Simulation summary

We ran r2SCAN with HSE06 band edges on Li on Be's site in Cd3BeS4 [I-42m] (in the growth that favours it most) and found that its E_f(q = +2, E_F = E_VBM) is 1.49 eV, its E_f(q = +1, E_F = E_VBM) is 1.02 eV, its E_f(q = 0, E_F = E_VBM) is 1.46 eV and its E_f(q = -1, E_F = E_VBM) is 1.67 eV.
When a Eu_{Sr} center in BaSrMgSi₂O₇ [No. 4] (in the growth environment that most promotes this defect) is calculated with r2SCAN with HSE06 band edges, the E_f(q = +1, E_F = E_VBM) is -3.19 eV and the E_f(q = 0, E_F = E_VBM) is -0.03 eV.